First-principles data

[r²SCAN] Mg2Ir5BeB2 (space group P4/mbm), 193Ir Mössbauer spectrum: mean isomer shift against Ir metal = -0.24 mm/s
[r²SCAN] tetragonal intermetallic Sr2Ir4GaSn3 (space group P-4m2), 193Ir Mössbauer spectrum: mean isomer shift against Ir metal = -0.10 mm/s
[r²SCAN] tetragonal Sc2NiIr5B2 (scandium nickel iridium boride) (space group P4/mbm), 193Ir Mössbauer spectrum: mean isomer shift against Ir metal = 0.10 mm/s
[r²SCAN] Nb4MoIr5 (space group P4/mmm), 193Ir Mössbauer spectrum: mean isomer shift against Ir metal = 1.08 mm/s